Simulation summary

AgPd₂Mg₇ (space group No. 156), (112̄0) surface, t_film = 4.6 Å by r2SCAN meta-GGA => theoretical energy gap 0.00 eV